Calculated properties

Na<sub>3</sub>Fe<sub>3</sub>(PO<sub>4</sub>)<sub>4</sub> (C2/c, #15) by r²SCAN+U => paramagnetic Curie temperature θ<sub>p</sub> -165 K
Tm3As2S (Immm) by DFT-r2SCAN => enthalpy of formation -1.98 eV atom⁻¹
bulk 2H-moly disulfide, interstitial copper (Cu<sub>i</sub>) diffusion, 1+ charge state by DFT-HSE06 => energy barrier for migration within the (0 0 1) plane 0.38 eV
ZrPdAuTl (F-43m, #216) by DFT-PBEsol => enthalpy of formation -0.44 eV atom⁻¹
Mg<sub>4</sub>RhAg (P4/mmm, #123), at 3 GPa by DFT-r2SCAN (remark: without LO-TO splitting) => highest optical phonon frequency at Γ 357 1/cm
wurtzite GaN (P63mc), Zn on Ga's site next to a vacancy of Ga by DFT-HSE06 (remark: Zn_Ga–v_Ga(-4) may not be converged; Zn_Ga–v_Ga can rearrange into a lower defect; shallow levels aren't counted) => lowest charge at which the defect is stable -4 e
ScPd<sub>2</sub>Sb (P6<sub>3</sub>/mmc, #194) by PET-OMat-S (machine-learned potential) => atomic volume 19.0 Å³/atom
LaZn(110) on CuS(0001) by r²SCAN+rVV10 => W<sub>sep</sub> 3.43 J/m^2, shortest distance across the interface 2.40 angstrom, work function difference (LaZn minus CuS) -0.627 eV